Simulation summary

r²SCAN run on CsSiS3 (space group P-1), +1.5% uniaxial strain along [100] finished: softest optical mode frequency at q = 0 (negative if unstable) = 51.80 cm⁻¹, direction-averaged optical dielectric constant = 4.247, direction-averaged n(0) = 2.061
r²SCAN run on SrPt₂Zn₅ (space group Immm) finished: free-carrier plasma frequency = 5.26 eV, root mean square (RMS) electron velocity on the Fermi surface = 6.81 ×10⁵ m/s, ρ0λ product = 13.0 ×10⁻¹⁶ Ω m², ħω_p,min = 5.01 eV, ħω_p (max) = 5.60 eV, resistivity–mean free path product along the best axis = 11.5 ×10⁻¹⁶ Ω m²
HSE06 run on MnGa2I8 (space group C2/m) finished: largest magnitude of the magnetisation integrated over one Mn-centred atomic sphere = 4.62 μ_B
rev-vdW-DF2 run on Li2TiS3 (space group C2/m) finished: ρ = 2.69 g/cc, E_hull (compound itself excluded from the hull) = 9 meV per atom
HSE06, with r²SCAN's spin-orbit correction run on BiZnAlS₄ (space group P4/nnc), wavelength: 355, thickness: 2000, diameter: 80, bias: 5, gap: HSE06, bands: semilocal finished: calculated bandgap of the photodiode absorber = 1.57 eV
PBEsol run on Co₃Cu (space group Pmmn) finished: mean density of states in a window of roughly ±0.4 eV centred on EF = 1.030 states/eV per atom, DOS spin polarization near EF = -68.02 %, maximum local spin moment = 1.638 μ_B
r²SCAN+rVV10 run on LaBiZnO₄ (space group Pnma), spin polarisation off finished: ρ = 7.04 g/cc, cohesive energy = 5.06 eV atom⁻¹
r²SCAN run on Fe₂VGa (space group Fm3̄m) finished: ε″ (interband, 0.5 eV) = 60, ε″ (interband, 0.75 eV) = 40, ε″ (interband, 1 eV) = 31, ε″ (interband, 1.25 eV) = 31, ε″ (interband, 1.5 eV) = 30, ε″ (interband, 2 eV) = 21
PET-MAD-S 1.6 (machine-learned potential) run on B3PAsSb (space group P3m1), at 8 GPa finished: softest optical mode frequency at q = 0 (negative if unstable) = 99.63 cm⁻¹, mean phonon thermal conductivity κph at a temperature of 300 K = 241.9 W m⁻¹ K⁻¹, κ_lat ⊥ c at room temperature = 299.8 W m⁻¹ K⁻¹, c-axis κ_lat at room temperature = 125.9 W m⁻¹ K⁻¹, directionally averaged lattice thermal conductivity at room temperature without isotope scattering = 281.9 W m⁻¹ K⁻¹
r²SCAN run on ScPdSn (space group P-62m) finished: free-carrier plasma frequency = 2.92 eV, root mean square (RMS) electron velocity on the Fermi surface = 4.77 ×10⁵ m/s, ρ0λ product = 28.3 ×10⁻¹⁶ Ω m², ħω_p,min = 1.27 eV, ħω_p (max) = 4.73 eV, resistivity–mean free path product along the best axis = 11.3 ×10⁻¹⁶ Ω m²
Boltzmann equation in PET-MAD, on a structure that the potential relaxed and DFT didn't run on MgSi8C8 (space group P-3m1), temperature: 300 finished: coherence fraction κC/κL at room temperature (MLIP, BTE) = 0.25 %, τ_4ph⁻¹/τ_tot⁻¹ for heat-carrying phonons at room temperature (machine-learned potential, Boltzmann equation) = 3.1 %, κ-weighted median phonon MFP (MLIP, BTE, 300 K) = 111.3 nm, lattice thermal conductivity κa at room temperature (Boltzmann transport, ML potential) = 137.97 W m⁻¹ K⁻¹, κph,b (300 K, MLIP + BTE) = 137.97 W m⁻¹ K⁻¹, lattice contribution to the c-axis thermal conductivity at room temperature from Boltzmann transport theory with a machine learning potential (MLP) = 55.06 W m⁻¹ K⁻¹
HSE06+SOC run on Ag₃Ga(PO₄)₂ (space group C2/m), mobile holes (h⁺) finished: Seebeck coefficient at room temperature and a carrier concentration of 1e+18 cm⁻³ = 741 μV/K, Seebeck coefficient at room temperature and a carrier concentration of 1e+19 cm⁻³ = 543 μV/K, Seebeck coefficient at room temperature and a carrier concentration of 1e+20 cm⁻³ = 346 μV/K, Seebeck coefficient at room temperature and a carrier concentration of 1e+21 cm⁻³ = 154 μV/K
r²SCAN run on TiNi9Al2 (space group P4/mmm) finished: logarithmic derivative of the magnetic moment with respect to volume = 1.30, bulk modulus under hydrostatic loading = 206 GPa
r²SCAN with HSE06 band edges run on InAs(110)–TiCu interface (remark: this method failed its lab check) finished: Schottky barrier Φn = -0.39 eV, Schottky barrier Φp = 0.64 eV
Boltzmann equation in PET-MAD, on a structure that the potential relaxed and DFT didn't run on MgZr₇O₁₅ (space group Cc), temperature: 300 finished: directionally averaged lattice contribution to the thermal conductivity at room temperature (MLFF + BTE) = 2.16 W m⁻¹ K⁻¹, highest principal lattice thermal conductivity at room temperature from the Peierls–Boltzmann equation with a machine-learned force field = 2.32 W m⁻¹ K⁻¹, min. principal κL (300 K, BTE, MLIP) = 1.87 W m⁻¹ K⁻¹, ratio of maximum to minimum directional lattice thermal conductivity at room temperature from the Boltzmann transport equation with a machine learning interatomic potential = 1.24, average isotopically pure lattice thermal conductivity at room temperature (BTE, machine-learning potential) = 2.16 W m⁻¹ K⁻¹, phonon ⟨Γ/ω⟩ at room temperature (MLIP, BTE) = 4.37 %
r²SCAN run on Gd₃Si₂S₈Br (space group C2/c) finished: average net Bader charge per Gd atom = 2.00 e, average net Bader charge per Si atom = 2.73 e, average net Bader charge per S atom = -1.35 e, average net Bader charge per Br atom = -0.68 e
r²SCAN run on ScFe₆In₆ (space group Immm) finished: Sc magnetic moment = -0.26 μ_B
r²SCAN run on BaPt2B (space group Ima2) finished: C44 = 43.5 GPa, C55 = 23.5 GPa, C66 = 23.8 GPa
r²SCAN run on ZrNbMn₄ (space group R3m) finished: V/N = 15.7 Å^3/atom
DD-RSH-CAM run on LiNbO3-type lithium metatantalate, Ta_Li center finished: ZPL energy for hole capture by the +3 charge state = 5.12 eV, average vibrational quantum for hole capture by a center of charge +3 = 81 meV, Eem (radiative h⁺ capture, initial charge +3) = 3.97 eV
r²SCAN run on Sr₄Ga₂O₇ (space group P2₁/c) finished: C11 = 107 GPa, C12 = 62.4 GPa, C13 = 47.0 GPa, C22 = 165 GPa, C23 = 47.3 GPa, C33 = 110 GPa
r²SCAN with HSE06 band edges run on CdSO4·H2O (space group P21/c), Cl on O's site, site 4e at 0.28 0.1 0.23, in the growth that favours it most finished: formation energy in the +1 charge state with the Fermi level at the valence band maximum = -1.31 eV, formation energy in the -1 charge state with the Fermi level at the valence band maximum = 6.22 eV
r²SCAN run on Ni4Cu3Zn (space group I4/mmm), -2.4% biaxial strain in the (100) plane (remark: doubtful: the average over energy may be far from the value at the Fermi level itself, and can even change the other way) finished: mean density of states in a window of roughly ±0.2 eV centred on EF = 1.073 states/eV per atom
r²SCAN run on FeAuSn₂ (space group P3̄m1) finished: average net Bader charge per Fe atom = 0.18 e, average net Bader charge per Au atom = -0.92 e, average net Bader charge per Sn atom = 0.37 e